Simulation summary

[HSE] AlCuNiZr (P63mc): volume of the conventional unit cell = 119.3 Å³, number of atoms in the cell = 8
[GGA-PBEsol] HgZn2S2Te (Imm2): volume of the conventional unit cell (12 atoms) = 285.4 Å³
[r²SCAN] Re2Nb2Ba3K2O13 (Cmcm): volume of the conventional unit cell = 1208 Å³, number of atoms in the cell = 88
[r²SCAN+D3(BJ)] ScCu2GaO4 (P-3m1): volume of the conventional unit cell = 93.42 Å³, number of formula units Z = 1
[BEEF-vdW] Pt3AlLa4Ge4 (C2): volume of the conventional unit cell = 569.8 Å³, number of atoms in the cell = 24, volume per atom = 23.74 Å³
[GGA-PBE] VOS (Cmmm): volume of the conventional unit cell (Z = 4) = 160.8 Å³
[LDA] VMnInF6 (P312): volume of the conventional unit cell (Z = 1) = 133.6 Å³
[r²SCAN] MgCoPt2 (P4/mmm): volume of the conventional unit cell = 57.68 Å³, number of formula units Z = 1
[LDA] fluorite-type CuAl2 (Fm-3m): volume of the conventional unit cell = 182.1 Å³, number of atoms in the cell = 12, volume per atom = 15.17 Å³
[r²SCAN] IrMgNa2O4 (P2/m): volume of the conventional unit cell = 86.00 Å³, number of formula units Z = 1
[r²SCAN+rVV10] Janus SnSeS (P3m1): volume of the conventional unit cell (Z = 1) = 74.01 Å³
[r²SCAN] Mo6W3Nb (Amm2): volume of the conventional unit cell (Z = 2) = 318.3 Å³
[GGA-PBEsol] TiHfS4 (R-3m): volume of the conventional unit cell (hexagonal axes) = 304.2 Å³, number of formula units Z = 3
[r²SCAN] Tc2IrN (P-6m2): volume of the conventional unit cell (4 atoms) = 47.52 Å³
[PET-OMat-S+D3(BJ) (machine-learned potential)] gallium(III) antimonide: volume of the conventional unit cell (Z = 4) = 230.2 Å³
[vdW-DF-cx] L12 Rh3Th: volume of the conventional unit cell = 68.00 Å³, number of atoms in the cell = 4, volume per atom = 17.00 Å³
[r²SCAN] LiNbO2 (P63/mmc): volume of the conventional unit cell = 76.02 Å³, number of atoms in the cell = 8
[r²SCAN+U] Sr4MnTiO8 (Cmmm): volume of the conventional unit cell (28 atoms) = 369.3 Å³
[r²SCAN+rVV10] AlPd5CsTe2 (P4/mmm): volume of the conventional unit cell (Z = 1) = 198.3 Å³
[HSE] MgCa2O3 (P-3m1): volume of the conventional unit cell = 73.51 Å³, number of formula units Z = 1, volume per atom = 12.25 Å³
[GGA-PBEsol] ordered Ge0.125Si0.875 (Cm): volume of the conventional unit cell = 327.1 Å³, number of atoms in the cell = 16
[MACE-MPA-0+D3(BJ) (machine-learned potential)] C2BiO3 (C2/m): volume of the conventional unit cell = 348.8 Å³, number of atoms in the cell = 24
[LDA] trirutile magnesium ditantalate: volume of the conventional unit cell (Z = 2) = 199.6 Å³
[r²SCAN+rVV10] SnLi4Sb3 (P4/mmm): volume of the conventional unit cell = 169.4 Å³, number of atoms in the cell = 8
[GGA-PBEsol] Fe2PI (R-3m): volume of the conventional unit cell (hexagonal axes) = 184.7 Å³, number of formula units Z = 3, volume per atom = 15.39 Å³
[r²SCAN+rVV10] MgN2I2 (C2/m): volume of the conventional unit cell = 299.0 Å³, number of atoms in the cell = 10, volume per atom = 29.90 Å³
[r²SCAN] ordered HgS0.25Te0.5Se0.25 (Pmm2): volume of the conventional unit cell = 253.0 Å³, number of atoms in the cell = 8
[r²SCAN] MoZrHf2N4 (Pmmm): volume of the conventional unit cell = 90.88 Å³, number of formula units Z = 1
[HSE] ZnY2GeO6 (R3): volume of the conventional unit cell (hexagonal axes) = 344.2 Å³, number of atoms in the cell = 30
[r²SCANh] GaInMgO4 (P4122): volume of the conventional unit cell = 311.9 Å³, number of formula units Z = 4
[GFN1-xTB (tight binding)] In5P4As (R3m): volume of the conventional unit cell (hexagonal axes) = 806.0 Å³, number of formula units Z = 3
[r²SCAN] anticotunnite dilithium oxide: volume of the conventional unit cell (Z = 4) = 90.72 Å³, volume per atom = 7.560 Å³